{"formula": "SnMgPb2Te4", "sg": "R-3m", "xc": "DFT (PBEsol)", "electron band mass [mₑ]": 0.15}
{"formula": "Ba3NI3", "sg": "C2/m", "xc": "r2SCAN+rVV10", "electron band mass [mₑ]": 0.39}
{"formula": "C7H5P", "sg": "Pc", "xc": "r2SCAN+D3(BJ)-ATM", "electron band mass [mₑ]": 2.19}
{"formula": "UAg3Sr2S6", "sg": "C2/m", "xc": "r2SCAN meta-GGA", "electron band mass [mₑ]": 3.90}
{"formula": "InSbSe3", "sg": "Cmc2_1", "xc": "r2SCAN+D4", "electron band mass [mₑ]": 0.29}
{"formula": "Hf2PbBaO6", "sg": "Imm2", "xc": "r2SCAN+rVV10", "electron band mass [mₑ]": 0.42}
{"formula": "C12H8O2N4", "sg": "C2/m", "xc": "r2SCAN+rVV10", "electron band mass [mₑ]": 4.70}
{"formula": "Na2PmAcTe4", "sg": "P2/m", "xc": "r2SCAN+rVV10", "electron band mass [mₑ]": 0.50}
{"formula": "HgCd3S3Se", "sg": "R3m", "xc": "DFT (PBEsol)", "electron band mass [mₑ]": 0.05}
{"formula": "Ca6AsN2Br3", "sg": "C2/m", "xc": "r2SCAN meta-GGA", "electron band mass [mₑ]": 0.66}
{"formula": "Al4PAsSb2", "sg": "Cm", "case": "uniaxial [001] strain of -1.5%", "xc": "r2SCAN meta-GGA", "electron band mass [mₑ]": 0.35}
{"formula": "Sn5MgTe6", "sg": "C2/m", "xc": "r2SCAN+rVV10", "electron band mass [mₑ]": 0.22}
{"formula": "VH2Cl6", "sg": "C2", "xc": "r2SCAN+U+rVV10", "electron band mass [mₑ]": 14.00}
{"formula": "FeRuP4", "sg": "P2/m", "case": "biaxially strained by +1% in the (001) plane", "xc": "DFT (PBEsol)", "remark": "doubtful: the gap is so narrow that the bands may be inverted", "electron band mass [mₑ]": 1.22}
{"formula": "IrSr2H5", "sg": "I4mm", "xc": "DFT-LDA", "electron band mass [mₑ]": 0.58}
{"formula": "C7H8N4Te", "sg": "P2_1", "xc": "DFT-LDA", "remark": "doubtful", "electron band mass [mₑ]": 5.48}